WC gives Cd incorporated on the In sublattice (Cd_In) (6-fold site) in In3Bi3S8 (R-3m) (1 in 6) an average DOS within approximately ±0.4 eV of the Fermi level of 0.204 states/eV per atom.

r2SCAN + SOC predicts that Mn2Pd4GaSn (R-3m) has a magnetocrystalline anisotropy constant of 0.13 MJ/m³, a MCA energy of 0.052 meV per magnetic atom, an anisotropy field Ba of 0.41 T, a κ (magnetic hardness) of 0.50, an upper limit of the energy product of 134 kJ/m³ and a spin magnetization of 0.82 T.

r2SCAN and r2SCAN+rVV10 gives BaSrAuAs (F-43m) an ε∞ of 16.5, an ionic dielectric constant ε_ion of 14.3, a RI of 4.06, a birefringence Δn of 0.000, a sub-bandgap reflectance of 0.366 and an optical polarizability of 23.3 Å³ per formula unit.

r2SCAN+rVV10 predicts that BeZnSn2As4 (I-4) has a V/N of 23 Å3/atom.